Computed values

According to r2SCAN, Au5Sb (#123) has a DOS at E_F of 0.25 per eV per atom.
At the r2SCAN level, NbMnGe (Pnma) shows a second-order elastic constant C44 of 111 GPa, a second-order elastic constant C55 of 84.8 GPa and a second-order elastic constant C66 of 148 GPa.